r2SCAN gives YUS2 (R-3m) a unit cell volume (hexagonal axes) of 258.4 Å³, a number of atoms in the cell of 12 and a volume per atom of 21.53 Å³.
r2SCAN gives SrInSn (P-6m2) a unit cell volume of 96.57 Å³ and a number of atoms in the cell of 3.